{"compound": "Ta7Ru6B8", "space_group": "P6/m, No. 175", "method": "r²SCAN", "Ta 5d projected DOS at the Fermi level (states/eV per Ta atom)": 0.58, "Ru 4d projected DOS at the Fermi level (states/eV per Ru atom)": 0.64, "B 2p projected DOS at the Fermi level (states/eV per B atom)": 0.096}